At the HSE06 level, Ga2PBi (I-42d) shows a unit cell volume (16 atoms) of 406.3 Å³ and a volume per atom of 25.39 Å³. At the revTPSS level, Zn4S2SeTe (P3m1) shows a unit cell volume of 179.2 Å³, a number of atoms in the cell of 8 and a volume per atom of 22.41 Å³. At the PBE level, rutile OsO2 shows a unit cell volume of 65.11 Å³ and a number of formula units Z of 2. At the r2SCAN level, HfCo4Si2 (P42/mnm) shows a unit cell volume (Z = 2) of 174.2 Å³. According to PBE, MnNbO4 (I-4m2, tetragonal) has a unit cell volume of 148.2 Å³, a number of formula units Z of 2 and a volume per atom of 12.35 Å³. According to r²SCAN+rVV10, Mn2VO5 (C2/c, monoclinic) has a unit cell volume (32 atoms) of 384.3 Å³. At the GFN1-xTB (tight binding) level, 1T-PtS2 shows a unit cell volume (Z = 1) of 48.00 Å³. At the r²SCAN+rVV10 level, Zn3TeSe2 (Cc, monoclinic) shows a unit cell volume (24 atoms) of 581.5 Å³.